DFT results

compound; symmetry; theory; result
orthorhombic LaAgO3; Pbcm; DFT (r2SCAN); "unit-cell volume 299.8 Å³; number of formula units Z 4"
Hf2SSe3; P-3m1; rVV10; "unit-cell volume 300.9 Å³; number of formula units Z 2; volume per atom 25.08 Å³"
NiV2O3F6; Cc; PBE+U; "unit-cell volume 654.2 Å³; number of atoms in the cell 48"
MgCd7O8; P3m1; PET-OMat-S (machine-learned potential); "unit-cell volume 262.2 Å³; number of formula units Z 1"